Crystal, System, Functional, Remark, Result, measured
P-6m2 NbN(10-10) on F-43m InSb(100), -, r²SCAN+rVV10 with HSE06 band edges, this method failed a lab check: a barrier's change between two metals on one substrate, ΦBn -0.22 eV; ΦBp 0.31 eV, -
Bi-doped NiGe(101)/Ge(111) interface (Bi on Ge site), areal density 1.79 × 10¹⁴ cm⁻², HSE06 hybrid DFT, an idealized interface; the same calculation in r2SCAN failed its lab check, "barrier height for electrons (ΦB,n) 0.52 eV; p-type Schottky barrier height 0.23 eV", -
tetragonal Ag4SiO4(110) contacted by orthorhombic Mo2C(010), -, r²SCAN+rVV10 with HSE06 band edges, this method failed a lab check: a barrier's change between two metals on one substrate, ΦBn 0.50 eV; ΦBp 1.30 eV, -
Cr(110) on top of scheelite-structured CaWO4(001), -, r²SCAN+rVV10 with HSE06 band edges, -, ΦBn 1.15 eV, -
Ni2Si/N-terminated diamond(001), -, r²SCAN with HSE06 band edges, this method failed its lab check, ΦBn 2.87 eV; ΦBp 2.43 eV, -
hexagonal MoTe2(0001) contacted by fcc Ni(110), -, r²SCAN+rVV10 with HSE06 band edges, this method failed a lab check: a barrier's change between two metals on one substrate, ΦBn 0.461 eV; ΦBp 0.748 eV, "Ni on MoTe2: Schottky barrier for electrons 100 meV (exfoliated channel, flat-band condition, thermionic emission), Schottky barrier for holes 0.47 eV (9 nm thick flake, FET transfer characteristics)"
P63/mmc NbSe2(0001) on F-43m InP(110), -, r²SCAN+rVV10 with HSE06 band edges, this method failed a lab check: a barrier's change between two metals on one substrate, ΦBn 0.741 eV; ΦBp 0.641 eV, -
rhombohedral RbNdS2(10-14) contacted by bcc Nb(110), -, r²SCAN+rVV10 with HSE06 band edges, this method failed a lab check: a barrier's change between two metals on one substrate; 4f levels left out, ΦBn 0.10 eV; ΦBp 2.97 eV, -
P63/mmc Cd(0001) on P21 HfZrO4(102) [ferroelectric hafnia (210)], -, r²SCAN+rVV10 with HSE06 band edges, this method failed a lab check: a barrier's change between two metals on one substrate, ΦBn 1.87 eV; ΦBp 3.85 eV, -
substitutional As on the Si site at the type-B NiSi2/Si(111) interface, areal density 1.95 × 10¹⁴ cm⁻², HSE06 hybrid DFT, an idealized interface; the same calculation in r2SCAN failed its lab check, "barrier height for electrons (ΦB,n) 0.16 eV; p-type Schottky barrier height 0.99 eV", -
R-3m PtCoO2(0001) on C2/m Y2Si2O7(010), -, r²SCAN+rVV10 with HSE06 band edges, this method failed a lab check: a barrier's change between two metals on one substrate, ΦBn 3.03 eV; ΦBp 3.59 eV, -
Ni3Ge/AlAs(001), -, r²SCAN with HSE06 band edges, this method failed its lab check, ΦBn 1.07 eV; ΦBp 0.93 eV, -
Rh(111) on top of lithium niobate-structured LiNbO3(11−20), -, r²SCAN+rVV10 with HSE06 band edges, -, ΦBn 1.40 eV, -
Zr2Rh/ZnSe(001), -, r²SCAN with HSE06 band edges, this method failed its lab check, ΦBn 1.04 eV; ΦBp 1.25 eV, -
α-Zn2SiO4(11-20) contacted by cubic Ca(110), -, r²SCAN+rVV10 with HSE06 band edges, this method failed a lab check: a barrier's change between two metals on one substrate, ΦBn 0.615 eV; ΦBp 4.24 eV, -
Ru(0001) on top of Sn-terminated orthorhombic perovskite-structured CaSnO3(010), -, r²SCAN+rVV10 with HSE06 band edges, -, ΦBn 1.48 eV, -